Computed values

compound  symmetry  case  functional  electron effective mass [electron masses]
InTaTeO5(TeO3)  Pca2_1, #29  -  r²SCAN  0.89
SrSb4O6Br2  I4/mmm, #139  -  r2SCAN+D3(BJ)  0.34
C16H4Br4N4  P-1, #2  +3.6% biaxial strain in the (100) plane  HSEsol  3.31
Ag3(PO4)2  P2_1/c, #14  -  r²SCAN  2.30
CaZnSiO4  Cmcm, #63  -  r²SCAN  0.41
Ag3AuF6  P2_1/c, #14  -  r²SCAN  2.70
Tl2MnBrCl3  Immm, #71  -  r2SCAN+U+rVV10  0.64
V3S5  P1  -  r²SCAN  3.80
HfSn2S6  P-31m, #162  -  rev-vdW-DF2  0.43
In2AlP2As  I-4m2, #119  -  MN15-L  0.14
CaDyCuSe3  Cmcm, #63  -  r²SCAN  0.67
KNaCl2  R-3m  -  r2SCAN+rVV10  0.43